Cmc21 ZrGeTe4(010) on Fm-3m CaF2(110) | r2SCAN+rVV10 | work of interfacial separation 0.223 J/m^2 | minimum interfacial distance 3.26 Å | interface dipole Δ 0.329 eV
SiSr2Zn (space group Amm2) | PET-OMAD-S (machine-learned potential) | average volume per atom 28.5 A^3/atom
ordered CuIn0.5Al0.5O2 (space group P-3m1) | DFT (r2SCAN) | lattice thermal conductivity κa at 300 K from r2SCAN BTE calculations 12.44 W/m·K | κph(300 K) parallel to b from the Peierls–Boltzmann equation at the r²SCAN level 12.44 W/m·K | c-axis κ_lat at 300 K from first-principles Boltzmann transport (r²SCAN) 22.98 W/m·K | κ-weighted median phonon MFP (r2SCAN, BTE, 300 K) 74.1 nm | direction-averaged phonon thermal conductivity of the isotopically pure crystal at 300 K from the Boltzmann transport equation with r2SCAN 16.20 W/m·K | 4ph scattering rate Γ_4ph normalised by the total rate for heat-carrying modes at 300 K (BTE with r2SCAN force constants) 10.6 %
TlHI2 (space group P21/c) | r2SCAN+rVV10 | normalized first moment of the occupied I 5p projected density of states about the VBM -1.63 eV
Ca3Ga2P4 (space group C2/c) | HSE06 + spin-orbit coupling | intrinsic carrier conc. (T = 900 K) 2.3e+15 cm⁻³
C49-TiSi2–Si(110) interface, with segregated Zr | DFT (r2SCAN) | specific interfacial energy 0.60 J/m^2
GdO4Ru (space group P-1) | DFT (r2SCAN) | maximum phonon frequency 764 cm^-1 | highest LO phonon frequency at Γ 762 cm^-1 | centroid of the phonon DOS 345 cm^-1 | first-moment Debye temperature 663 K | largest gap in the vibrational density of states (VDOS) 15 cm^-1 | phonon zero-point energy EZP 64.2 meV/atom
theta-alumina (space group C2/m), complex formed by an aluminum vacancy and a magnesium-on-aluminum substitution | hybrid DFT (HSE06) (remark: the host may rearrange around Mg_Al–v_Al(+1); Mg_Al–v_Al can rearrange into a lower defect) | net spin magnetic moment ms at defect charge +1 1 Bohr magnetons
iron trigallide (space group P4_2/mnm), aluminum-on-gallium substitution, 8j position, fractional coordinates 0.34, 0.34, 0.26, at the defect's most favourable allowed chemical potentials | r2SCAN with HSE06 band edges | midgap formation energy -0.01 eV
BaGa2SiSe6 (space group P1) | r2SCAN+rVV10 and r2SCAN | maximum thickness-shear electromechanical coupling coefficient k² 5.1 % | maximum e31,f 0.35 C/m2 | largest energy harvesting figure of merit e31,f²/ε 1.1 GPa
Si19.5Mg9.7Y9.7O56.8N4.3 glass | hybrid DFT (HSE06) (remark: a learned potential made the glass) | calculated electronic band gap taking tail states into account 4.981 eV
C10H12N2O6S2 (space group P2_1/c) | hybrid DFT (HSE06) | calculated VBM–CBM gap 3.59 eV
Ag9GaS6 (space group P1) | DFT (r2SCAN) | main component Vzz of the EFG tensor at Ga 2.07 ×10²¹ V/m² | ηQ(Ga) 0.56 | magnitude of CQ(Ga) 8.54 MHz | Ga NQR frequency ν_NQR (highest line) 4.49 MHz
CuMn2Pd5 (space group I4/mmm) | DFT (r2SCAN) | magnetic moment 1.16 Bohr magnetons per atom
Al31.3La6.3Ti2O60.4 glass | r2SCAN+rVV10 (remark: a learned potential made the glass; this method failed its lab check; its conductivities tend to be low) | thermal conductivity (Allen-Feldman, 600 K) 1.41 W/m·K
cubic NaCl(100)/cubic SrN2O6(100) | r2SCAN+rVV10 | work of interfacial separation 0.184 J/m^2 | minimum interfacial distance 2.57 Å | interface dipole Δ 0.210 eV